First-principles data

## MgSc2HfO6 in No. 146
DFT-PBEsol results
unit cell volume (hexagonal axes): 344.3 Å³
number of formula units Z: 3

## Nb5Mo3C4 in No. 8
hybrid DFT (HSE06) results
unit cell volume (24 atoms): 317.9 Å³

## Na3Li4Be3Cl13 in No. 173
DFT-PBEsol results
unit cell volume: 991.3 Å³
number of formula units Z: 2
volume per atom: 21.55 Å³

## 3R-molybdenum disulfide
DFT (LDA) results
unit cell volume (hexagonal axes, 9 atoms): 152.1 Å³